According to r²SCAN, ordered In0.6Ga0.2Al0.2As [No. 160] has a cell volume (hexagonal axes) of 785.0 Å³ and a number of atoms in the cell of 30.
According to r²SCAN, LuTaO4 [No. 13] has a cell volume V (12 atoms) of 170.5 Å³.
At the LDA level, simple cubic Si shows a unit cell volume of 15.61 Å³ and a number of atoms in the cell of 1.
According to PET-OMat-S+D3(BJ) (machine-learned potential), ordered Hf0.5Zr0.5Se1.5Te0.5 [No. 12] has a unit cell volume (24 atoms) of 616.2 Å³.
At the PET-OMAD-S (machine-learned potential) level, famatinite (Cu3SbS4) shows a cell volume V of 303.1 Å³ and a number of formula units Z of 2.
According to PBE+D3(BJ), CsCaBr3 [No. 194] has a volume of the conventional unit cell (Z = 2) of 370.1 Å³.
According to r2SCAN+rVV10, Y2ZnSb4 [No. 115] has a unit-cell volume (Z = 1) of 182.1 Å³.
According to r²SCAN, Re3Pt12Co [No. 123] has a volume of the unit cell (Z = 1) of 240.1 Å³.
According to r2SCAN+rVV10, Sr2ZnBi2 [No. 59] has a unit cell volume of 332.2 Å³ and a number of formula units Z of 2.
At the rVV10 level, thiourea (CH4N2S) [No. 62] shows a volume of the conventional unit cell (32 atoms) of 337.5 Å³.
According to r2SCAN+U, NaCuO2 [Cmcm] has a unit cell volume of 206.1 Å³ and a number of formula units Z of 4.
According to r²SCAN, LiH2PO3S [No. 8] has a cell volume (Z = 2) of 187.2 Å³ and a volume per atom of 11.70 Å³.